Calculated properties

When MgAg2Ga5 (Pbam) is calculated with r2SCAN, the heat of formation is 0.0 eV/atom. When C6N6S3 (P21/m) is calculated with r2SCAN+D3(BJ) (remark: doubtful), the reciprocal of the direction-averaged inverse hole effective mass is 3.734 m₀. We ran HSE06 on cadmium aluminate (Imma) (at the lattice parameters of CdFe2O4) and found that its average nearest-neighbor distance is 1.946 Å and its mean distance between the Al site and its first-shell neighbors is 1.990 Å. When BiTiZr2 (P4/mmm) is calculated with r2SCAN+SOC, the Ti orbital magnetic moment (spin quantization axis along a) is -0.012 Bohr magnetons. We ran r2SCAN on AcInO8P2 (P-3) and found that its effective mass of conduction electrons within the a–b plane is 0.53 m₀ and its electron effective mass along c is 0.50 m₀. We ran revPBE on AsRb3S11Ta2 (Cc) (remark: it relaxed far from the starting structure) and found that its theoretical Eg (direct) is 1.97 eV. As measured, it has an optical gap of 2.21 eV (powder, electronic absorption spectroscopy). We ran r2SCAN on Y2RuAgC (P4/mmm) and found that its elastic constant C11 is 214 GPa, its elastic constant C12 is 35.4 GPa, its elastic constant C13 is 53.3 GPa, its elastic constant C33 is 391 GPa, its elastic constant C44 is 36.7 GPa and its elastic constant C66 is 38.8 GPa. We ran r2SCAN+rVV10 with dielectric-dependent hybrid r2SCAN band edges on F-43m AlP(110) on I-42d ZnSiAs2(110) (remark: not checked against measurements) and found that its valence-band edge of AlP above that of ZnSiAs2 is -1.13 eV and its conduction-band edge of AlP above that of ZnSiAs2 is -0.35 eV. When BGdO5Si (P31) is calculated with r2SCAN, the Curie temperature is 0.56 K, the magnetic transition temperature (MFA) is 0.85 K, the Curie-Weiss temperature θCW is 0.85 K, the total magnon bandwidth W_mag is 0.12 meV, the spin-wave stiffness is 0.18 meV Å² and the exchange stiffness constant is 0.01 pJ/m. When β-silicon carbide (biaxial ε∥ = -1%, (111) plane) is calculated with PBE0, the theoretical bandgap energy is 3.0 eV. In experiments on unstrained SiC (3C, F-43m), the band gap is 2.2 eV (298 K). When the (100) surface of Pd2CuAl (I4/mmm) (10.0 Å film) is calculated with r2SCAN, the γ_surf is 1.7 J/m2. We ran r2SCAN on CdNi2Pr2 (P4/mbm) and found that its shear modulus is 27.0 GPa, its modulus of elasticity in tension is 71.8 GPa, its lateral contraction ratio ν is 0.33, its crystal density is 7.78 g/cc, its bulk modulus under hydrostatic loading is 70.2 GPa and its elastic anisotropy (universal index) is 0.68. When PbO2 (C2/m) is calculated with r2SCAN, the avg. Bader charge (Pb) is 2.16 e and the avg. Bader charge (O) is -1.08 e. We ran r2SCAN on GeRuS (Pmn21) and found that its E above hull is 0.0 meV/atom, its cohesive energy is 4.88 eV/atom and its crystal density is 7.16 g/cc. When the arsenic self-interstitial in scheelite-type lanthanum arsenate is calculated with r2SCAN with HSE06 band edges, the trap level Et − Ev (5+/4+) is 1.03 eV, the trap depth Ec − Et (5+/4+) is 5.24 eV, the trap level Et − Ev (4+/3+) is 1.23 eV, the trap depth Ec − Et (4+/3+) is 5.05 eV, the trap level Et − Ev (3+/+) is 2.81 eV and the trap depth Ec − Et (3+/+) is 3.47 eV. When Mg9Pd2Y3 (Immm) is calculated with r2SCAN, the heat of formation is -0.2 eV/atom. We ran r2SCAN with HSE06 band edges on a missing zinc atom in O2SSeSr2Zn2 (P3m1) (Wyckoff 1c, x = 2/3, y = 1/3, z = 0.26) and found that its zero-phonon line for electron capture in charge state -1 is 1.51 eV, its relaxation energy E_rel (electron capture, initial charge -1) is 0.62 eV, its mean energy of the phonons coupled to electron capture by a center of charge -1 is 30 meV, its lower-bound Huang-Rhys factor for capture of an electron by the defect with charge -1 is 20.7, its classical activation energy for non-radiative electron capture by a centre of charge -1 is 0.32 eV and its emission maximum assuming radiative electron capture by a center of charge -1 is 0.89 eV. We ran r2SCAN on the (311) surface of quaternary Heusler AlCoFeTi (without spin polarization) (remark: may be polar) and found that its γ_surf is 3.4 J/m2. When Sr vacancy in Sr5Mo2N7 (P-1) (site 2i at 0.1 0.21 0.42) is calculated with r2SCAN with HSE06 band edges (remark: further charges may be stable), the trap level Et − Ev (−/2−) is 1.00 eV and the trap depth Ec − Et (−/2−) is 1.08 eV. When NiO4V (C2/m) (evaluated at temperature T = 300 K) is calculated with r2SCAN+U, the median mean free path of heat carriers is 48 nm, the median group velocity vg of the heat carriers is 3.6 km/s and the median relaxation time of heat-carrying phonons is 12 ps. We ran r2SCAN+D3(BJ) on NbS2Se2W (Pm) (biaxial ε∥ = +0.8%, (001) plane) and found that its mean atomic volume is 20 Å³/atom. When Al2Cu2La (I4/mmm) is calculated with r2SCAN, the magnitude of e²qQ/h at the Cu site is 3.64 MHz, the highest Cu NQR frequency is 1.82 MHz, the principal component of the electric field gradient at the aluminum site is -1.26 ×10²¹ V/m², the EFG asymmetry parameter η at the Al site is 0.00, the magnitude of e²qQ/h at the Al site is 4.47 MHz and the highest Al NQR frequency is 1.34 MHz. When the (010) surface of ordered Sc0.4In0.4Ga0.2N (Immm) (t_film = 6.8 Å) is calculated with optB88-vdW (remark: doubtful: it includes the strain energy of another functional's geometry), the γ_surf is 1.1 J/m2. When Cl6Na2PbSn (R3) is calculated with HSE06, the lowest zone-centre optic mode frequency (negative when imaginary) is 53.36 cm⁻¹.